DFT results

With r2SCAN meta-GGA, we obtain for C15 NbCr₂ a net moment of 0.00 μB/formula unit.

With r²SCAN+rVV10, we obtain for TlCu(SeO₄)(OH) (space group P2₁/m) a total magnetic moment of 0.00 μB/formula unit.

Calculations on SrZn5 (space group P6/mmm) with r2SCAN meta-GGA yield a net magnetic moment of 0.00 μB/formula unit.

Calculations on TlNpO₂(CO₃) (space group P6₃/mmc) with r²SCAN+U yield a magnetic moment of 0.00 μB per formula unit.

With HSE06 hybrid DFT, we obtain for ZrPtCoAl (space group F-43m) (remark: not the ground state) a magnetic moment of 2.00 μB per formula unit.

Calculations on GeSe₂ (space group I4₁/a) with HSE06+D3 yield a total magnetic moment per formula unit of 0.00 μB.

Calculations on CuPS (space group P3₁) with r²SCAN+rVV10 yield a net moment of 0.00 μB/formula unit.

Calculations on Y₂Cu₂O₅ (space group Pbam) with r²SCAN+U yield a total moment μ_tot of 0.00 μB per formula unit.

With r²SCAN+rVV10, we obtain for ZrSbAs (space group P4/nmm) a total magnetic moment per formula unit of 0.00 μB.

With r²SCAN+rVV10, we obtain for TlNi2S3 (space group R-3m) a total magnetic moment of 0.00 μB/formula unit.

Calculations on zinc-blende BeS (space group F-43m) with DFT (PBE) yield a magnetic moment per formula unit of 0.00 μB.

Calculations on CoB (space group Pnma) with vdW-DF3-opt2 yield a total spin moment of 0.00 μB/formula unit.

With r²SCAN+U, we obtain for Co₁₅V(TeO₃)₈F₁₆ (space group P1) a total magnetic moment of 0.00 μB/formula unit.

With r2SCAN meta-GGA, we obtain for rhombohedral HoOF (remark: other calculations of this phase find no net moment) a magnetic moment of 4.00 μB/formula unit.

With r2SCAN meta-GGA, we obtain for HoPtIn (space group P-62m) (remark: 4f moments left out) a total magnetic moment of 0.00 μB per formula unit.

Calculations on Mg18Zn17SnSe18S18 (space group P3m1) with r²SCANh yield a magnetic moment per formula unit of 0.00 μB.

With HLE17, we obtain for RbCuMnS2 (space group I-4m2) (remark: other calculations of this phase find no net moment) a magnetic moment per formula unit of 5.00 μB.

Calculations on Cr2WN3 (space group P63/mmc) with r2SCAN meta-GGA yield a total spin moment of 0.00 μB/formula unit.

Calculations on ZrVN (space group P4/nmm) with r2SCAN meta-GGA yield a total magnetic moment per formula unit of 0.00 μB.

Calculations on HfSiTe (space group P4/nmm) with DFT (PBEsol) yield a total moment μ_tot of 0.00 μB per formula unit.

With r2SCAN meta-GGA, we obtain for CoGe (space group Pnma) a net moment per formula unit of 0.00 μB.

Calculations on PdPtBe (space group P4/mmm) with r2SCAN meta-GGA yield a magnetic moment of 0.00 μB per formula unit.

Calculations on MgZn₂NiO₄ (space group Cmmm) with DFT (PBEsol) (remark: another spin order may be lower) yield a magnetic moment of 2.0 μB per formula unit.

Calculations on Co₂Cu₄AgAl (space group Pmm2) with OFR2 (remark: another spin order may be lower) yield a magnetic moment per formula unit of 2.10 μB.

With r2SCAN meta-GGA, we obtain for Y2CoNiZn (space group Imm2) a magnetic moment of 0.00 μB/formula unit.

Calculations on KNbO₂ (space group P6₃/mmc) with r²SCANh yield a net magnetic moment of 0.00 μB/formula unit.

Calculations on Rb₄Fe₅O₁₀ (space group I-4) with r²SCAN+U yield a total magnetic moment per formula unit of 0.00 μB.

Calculations on RuCoNi (space group P3m1) with rSCAN (remark: another spin order may be lower) yield a total magnetic moment of 2.94 μB/formula unit.

With r2SCAN meta-GGA, we obtain for InZrN₂ (space group R-3m) a net moment of 0.00 μB/formula unit.

With HISS, we obtain for Nb2MnSi2 (space group P4/mbm) (remark: not the ground state) a net magnetic moment of 3.15 μB/formula unit.

With HSE06 hybrid DFT, we obtain for CaBi2Se4 (space group P2/m) a total magnetic moment of 0.00 μB/formula unit.

Calculations on HfNF (space group I41md) with r2SCAN meta-GGA yield a net moment per formula unit of 0.00 μB.